First-principles data

According to BEEF-vdW, a native Na interstitial in rhombohedral NaSr3SbO6 in R-3c has a binding energy Eb of one inserted Na atom of -2.28 eV, an insertion voltage V_ins (one Na atom added) of -2.28 V, a volume change on inserting one Na atom of 16.4 Å³, a change in total magnetic moment of the cell on adding one Na atom of 0.00 Bohr magnetons and an onset potential for sodium insertion of -2.28 V.